Computed values

YMg₄Co (Pmma, no. 51); r2SCAN + spin-orbit coupling; μ₀M_spin: 0.08 T
YMnAl₄ (Pmma, no. 51); r2SCAN + spin-orbit coupling; μ₀M_spin: 0.19 T
VCrGe (Pnma, no. 62); r2SCAN + spin-orbit coupling; μ₀M_spin: 0.28 T
V₂W (P3̄m1, no. 164); r2SCAN + spin-orbit coupling; μ₀M_spin: 0.15 T
Ti₂Mn₃Ge (P6₃/mmc, no. 194); r2SCAN + spin-orbit coupling; μ₀M_spin: 0.14 T
Ni₂Pd₈Zn (C2/m, no. 12); r2SCAN + spin-orbit coupling; μ₀M_spin: 0.29 T
FeRh₉Zn₂ (P4/mmm, no. 123); r2SCAN + spin-orbit coupling; μ₀M_spin: 0.33 T
Tl₂SnVF₆ (Pmmn, no. 59); r2SCAN + spin-orbit coupling; μ₀M_spin: 0.19 T